With hybrid DFT (HSE06), we obtain for CaSnO3 in R-3 (-4.5% biaxial strain in the (0001) plane, other dimensions held) an avg. NN distance rNN of 2.040 Å, a d_min(Ca–first shell) of 2.206 Å and a maximum first-shell Ca–neighbour separation r_max of 2.380 Å.
With r2SCAN+D3(BJ), we obtain for a 2D sheet of orthorhombic NbSe5 in Cmcm (2-layer stack) an avg. NN distance rNN of 2.510 Å, a vertical distance between the top and bottom atoms of 11.54 Å and a mean interlayer distance of 6.780 Å.
With DFT (r2SCAN), we obtain for tetragonal SnCdCu2Se4 in I-42m (in the Cu2ZnSnSe4 lattice) an avg. NN distance rNN of 2.419 Å and an average distance from the Cd site to its 4 nearest neighbors of 2.605 Å.
With r2SCAN+D3(BJ), we obtain for orthorhombic TiNBr in Pmmn (in the HfNBr lattice) an avg. NN distance rNN of 2.244 Å and an average distance from the Ti site to its 4 nearest neighbors of 2.058 Å.